{"compound": "ZnBeO2", "space_group": "I-42d", "system": "temperature: 300, grain: 20, mass of: Zn, mass: 9.0", "method": "Boltzmann equation in r2SCAN, with Zn's mass set to 9", "average lattice thermal conductivity at room temperature for a grain size of 20 nm (BTE, r2SCAN, atomic mass of one element modified) [W/(m·K)]": 19.09}
{"compound": "SnIn2MgAs4", "space_group": "I-42m", "system": "p-type transport", "method": "r2SCAN + SOC", "remark": "The undoped crystal's own electrons and holes change the coefficient by 10 μV/K or more up to 10¹⁸ per cm³ at 600 K and up to 10¹⁹ at 900 K, and the second set's often at heavier doping and lower temperature too. Those values hang on the gap, and on giving electrons and holes the same relaxation time. r2SCAN usually makes a gap too narrow. HSE06 gives these bands a gap of 0.85 eV", "thermopower S with 1e+18 carriers/cm³ at 600 K [μV/K]": 573, "thermopower S with 1e+19 carriers/cm³ at 600 K [μV/K]": 389, "thermopower S with 1e+20 carriers/cm³ at 600 K [μV/K]": 208, "thermopower S with 1e+21 carriers/cm³ at 600 K [μV/K]": 87}
{"compound": "RhLa5Si2", "space_group": "Pnma", "method": "r2SCAN meta-GGA", "⟨V_Bader⟩(La) [Å3]": 25.8, "⟨V_Bader⟩(Rh) [Å3]": 31.6, "⟨V_Bader⟩(Si) [Å3]": 35.2}
{"compound": "Al3CuIr2Y3", "space_group": "P-62m", "method": "r2SCAN meta-GGA", "electronic DOS in a window of about ±0.2 eV centered on the Fermi energy [states/eV per atom]": 0.485}
{"compound": "Zr2HfO", "space_group": "Pnna", "method": "r2SCAN meta-GGA", "Hf 5d partial density of states at the Fermi level per eV per Hf atom": 0.43, "Zr 4d partial density of states at the Fermi level per eV per Zr atom": 0.52, "O 2p partial density of states at the Fermi level per eV per O atom": 0.028}
{"compound": "Li3Zn(CO3)(PO4)", "space_group": "P21", "method": "r2SCAN meta-GGA", "E above hull [meV/atom]": 38, "E_coh per atom [eV/atom]": 5.01, "ρ_calc [g/cc]": 3.02}
{"compound": "AgPt2RhBa6", "space_group": "R3", "method": "r2SCAN meta-GGA", "shear modulus of elasticity [GPa]": 9.5, "E-modulus [GPa]": 25.1, "Poisson's coefficient ν": 0.32, "ρ_calc [g/cc]": 5.92, "bulk modulus [GPa]": 23.3, "universal anisotropic index": 0.34}
{"compound": "non-crystalline Ge5S81Te14", "method": "r2SCAN+rVV10", "remark": "a learned potential made the glass", "specific heat capacity in the harmonic approximation at 100 K [J/(g K)]": 0.296, "specific heat capacity in the harmonic approximation at 150 K [J/(g K)]": 0.371, "specific heat capacity in the harmonic approximation at 200 K [J/(g K)]": 0.419, "specific heat capacity in the harmonic approximation at 250 K [J/(g K)]": 0.449, "specific heat capacity in the harmonic approximation at room temperature [J/(g K)]": 0.469, "specific heat capacity in the harmonic approximation at 400 K [J/(g K)]": 0.491}
{"compound": "Rh4Sc2GeSi", "space_group": "Amm2", "method": "r2SCAN meta-GGA", "occupation n_4p per Ge atom": 2.8, "normalized first moment of the occupied Ge 4p projected density of states about EF [eV]": -4.09, "occupation n_3p per Si atom": 2.7, "normalized first moment of the occupied Si 3p projected density of states about EF [eV]": -4.21}
{"compound": "GaBiF6", "space_group": "R-3", "method": "r2SCAN meta-GGA", "minimum optical phonon frequency ω_min at the Γ point (imaginary modes negative) [1/cm]": 107.8, "average ε∞": 2.558, "static refractive index n(0) averaged over directions": 1.599, "optical anisotropy Δn (ne − no)": 0.019}
{"compound": "ReSi18N30H11", "space_group": "P1", "method": "r2SCAN meta-GGA", "formation energy ΔEcp relative to the most competing phases [meV/atom]": 77}
{"compound": "VAgLi2Se4", "space_group": "I-4", "method": "r2SCAN meta-GGA", "average volume per atom [Å3/atom]": 24.4}